Simulation summary

PBEsol + spin-orbit coupling predicts that tetragonal ZrGeSb in P4/nmm has a plasma frequency of 4.3 eV, an rms Fermi velocity of 0.65 ×10⁶ m/s, a spin-summed density of states at the Fermi energy of 0.34 per eV per atom, a λ of 0.31, a transport electron-phonon coupling constant of 0.33 and a phonon energy at which the cumulative transport electron-phonon coupling reaches half its total of 20 meV.
PBEsol + spin-orbit coupling gives InSb2Te4 in R-3m a plasma frequency of 3.9 eV, an rms Fermi velocity of 0.57 ×10⁶ m/s, a spin-summed density of states at the Fermi energy of 0.57 per eV per atom, a λ of 0.95, a transport electron-phonon coupling constant of 0.98 and a phonon energy at which the cumulative transport electron-phonon coupling reaches half its total of 9.7 meV.